Calculated properties

Task: estimate the r2SCAN+rVV10 with HSE06 band edges result for a hydrogen interstitial defect in tetragonal Ag2ZnSiTe4 (space group I-4) (in the growth that favours it most).
Answer: formation energy with Fermi level at valence band top (charge +1) 1.18 eV and formation energy with Fermi level at valence band top (charge -1) 2.23 eV